First-principles data

Task: estimate the r²SCAN result for In2Cu2Sr [C2/m].
Answer: ε2 at 0.5 eV excluding the intraband (Drude) term 44, ε2 at 0.75 eV excluding the intraband (Drude) term 38, ε2 at 1 eV excluding the intraband (Drude) term 22, ε2 at 1.25 eV excluding the intraband (Drude) term 20, ε2 at 1.5 eV excluding the intraband (Drude) term 20 and ε2 at 2 eV excluding the intraband (Drude) term 9.9

Task: estimate the r²SCAN result for hcp Rh [P63/mmc].
Answer: DOS near EF (about ±0.2 eV) 1.649 states/eV per atom, Fermi velocity averaged over the Fermi surface 3.880 10⁵ m/s and energy relative to the face-centred cubic (fcc) structure 45.39 meV/atom

Task: estimate the r2SCAN+rVV10 result for TaHfCu6Te7I [R3m].
Answer: crystallographic density Dx 6.92 g/cm3, energy relative to competing phases 36 meV/atom and cohesive energy 4.03 eV atom⁻¹

Task: estimate the r²SCAN result for Y2Ge [Cmcm].
Answer: 450 nm reflectance 48 %, 550 nm reflectance 54 %, 633 nm reflectance 46 % and 650 nm reflectance 45 %

Q: What does r²SCAN give for ZnGeN2 [P63/mmc]?
A: The lowest zone-center optical phonon frequency (negative if imaginary) is -67.97 cm-1.

Task: estimate the HSE result for electrons trapped by the film itself in O0.6667Zr0.1667Si0.1667 glass (mean across sites) (remark: this method missed its lab check; a learned potential made the glass; only 3 of 6 sites gave a value; often inside a band).
Answer: vertical transition level (-1 → -2) relative to the valence band maximum 6.10 eV and vertical trap depth below the conduction band edge for q = -1 → -2 -0.62 eV

Task: estimate the r²SCAN result for BiAlTaO6 [P312].
Answer: Bi 6s PDOS at EF (states/eV/Bi atom) 0.62, Bi 6p PDOS at EF (states/eV/Bi atom) 0.019, Al 3p PDOS at EF (states/eV/Al atom) 0.034, Ta 5d PDOS at EF (states/eV/Ta atom) 0.12 and O 2p PDOS at EF (states/eV/O atom) 0.32

Task: estimate the r²SCAN result for Ta5Cr4Rh [P4/mmm].
Answer: absorption cross section per particle volume (C_abs/V) for a small sphere immersed in water, 400 to 700 nm 9.4 μm²/μm³ and absorption cross section per particle volume (C_abs/V) for a small sphere immersed in water, 700 to 1350 nm 4.5 μm²/μm³

Task: estimate the r²SCAN result for Ti2Zr2CN3 [R3m] (uniaxial strain ε = +1.2% along [0001]).
Answer: DOS near EF (about ±0.2 eV) 0.343 states/eV per atom, strain energy per atom 1.854 meV/atom and uniaxial stress (tension positive) 4.708 GPa

Task: estimate the LDA result for SrFeCoP2 [I-4m2] (remark: doubtful: it includes the strain energy of another functional's geometry).
Answer: enthalpy of formation -1.00 eV atom⁻¹

Task: estimate the r²SCAN result for Co2ZrB2 [P21/m].
Answer: Re(ε) at 633 nm 0.74 and ε2 at 633 nm 24

Task: estimate the r²SCAN result for a neutral Sr interstitial in SrAu3Ge [C2/m] (30-atom cell, from the pure elements).
Answer: E_f 0.48 eV